Compound; Symmetry; System; Theory; Remark; Result
Sn2Ti3O10 (010) surface; Cmm2; top layer 5 O, then Ti6Sn4O10, from the bulk band edges; HSE; -; surface ionization energy 8.23 eV
Rh2YbGdB2N2; P4mm; -; r²SCAN; -; states at the Fermi level 0.67 per eV per atom
PdHf3; P4/mmm; -; r²SCAN; metallic, and in good metals electrons carry most of the heat; "electronic thermal conductivity by Wiedemann Franz at 300 K 16 W/(m K); bulk over shear modulus 2.52; longitudinal sound speed 3.84 km/s; transverse sound speed 1.95 km/s; mean sound speed 2.19 km/s; Debye temperature 240 K; minimum lattice thermal conductivity 0.59 W/(m K)"
Ti4MoCo; Cmmm; -; r²SCAN; -; net magnetic moment 0.53 μB per atom